DFT results

r²SCAN gives Sr7SnB6O18 (R-3) an E_above_hull of 0.0 meV atom⁻¹, an energy of cohesion of 6.21 eV/atom, a density of 4.34 g/cm3 and a ΔHf (incl. SOC) of -2.954 eV/atom.
HSE06 predicts that PtTeCl2 (P-1) has a calculated Eg (direct) of 1.90 eV, a calculated band gap including spin-orbit coupling of 1.77 eV and a calculated minimum direct band gap with spin-orbit coupling of 1.84 eV.